Computed values

According to DFT (PBE), monoclinic Al2 Ga1 In1 P4 in #6 has a conventional cell volume of 177.1 Å³ and a number of formula units Z of 1.